Simulation summary

Pt2KS3 in R-3m, no. 166, chlorine atom occupying a sulfur lattice site (Cl(S)), under the most favorable growth conditions for the defect; r²SCAN with HSE06 band edges; formation energy at the VBM for charge state +1: 1.22 eV; formation energy at the VBM for charge state 0: 2.37 eV; formation energy at the VBM for charge state -1: 4.17 eV
BiSr3O6 in R-3, no. 148; r2SCAN meta-GGA; average Bader charge of Sr: 1.62 e; average Bader charge of Bi: 2.58 e; average Bader charge of O: -1.24 e